First-principles data

According to DFT (r2SCAN), interstitial Ta diffusion in monoclinic ZrO2 (q = +2, unpaired electrons: 1) (remark: this method missed its lab check) has a barrier height for migration in the [1 0 1] direction of 2.61 eV.